First-principles data

Compound, Symmetry, System, Functional, Remark, Electronic specific heat coefficient [mJ/(mol K²)]
Mo3Co3Cu, No. 160, -, PBEsol+DMFT, -, 28.175
NbPd3Au5, Imm2, -, PBEsol+DMFT, -, 22.212
PdPtH6, No. 148, -, PBEsol+DMFT, -, 2.360
Y2FeZnC, P4/mmm, -, PBEsol+DMFT, -, 6.435
Mn2Fe3Al3, No. 71, -, PBEsol+DMFT, -, 17.744
LaCo2BC, No. 107, -, PBEsol+DMFT, -, 5.185
MgCo2P2, No. 69, -, PBEsol+DMFT, -, 6.230
Ni7Li3Cu2, No. 25, -, PBEsol+DMFT, -, 80.02
Ta2CrFe, No. 225, -, PBEsol+DMFT, -, 5.724
CoRh, No. 129, -, PBEsol+DMFT, -, 20.16
Na3CrO4, No. 121, "(100)-oriented surface, 12.5 Å thick layer", PBEsol+DMFT, doubtful: the result may have an error that comes from the set-up or the analysis, 50.896
LiNi4Sb, No. 216, -, PBEsol+DMFT, -, 21.060
Hf2Co, No. 140, -, PBEsol+DMFT, -, 8.493
Hf2ZrV3N6, No. 189, -, PBEsol+DMFT, -, 16.45
VHfTaS6, No. 148, "R-3-ordered, unlike-pair fraction 0%", PBEsol+DMFT, -, 30.132
nickel monoboride (NiB), No. 141, -, PBEsol+DMFT, -, 2.946
Ti2Ge, No. 69, -, PBEsol+DMFT, -, 9.018
CaYCo2Si, No. 44, in the CaYCo2Ga lattice, PBEsol+DMFT, -, 18.850
Pd3Te2, R32, "(0001) surface, 5.3 Å film", PBEsol+DMFT, -, 10.205
TaNbGa, No. 107, -, PBEsol+DMFT, -, 6.678
TiNb2TaC3, No. 160, -, PBEsol+DMFT, -, 9.205
TaTiCo2, No. 47, 3/3 superlattice, PBEsol+DMFT, -, 21.604
TaCo6Cu, No. 123, +1% axial strain in the [001] direction, PBEsol+DMFT, -, 78.496
YFe2GeP, No. 107, -, PBEsol+DMFT, -, 8.620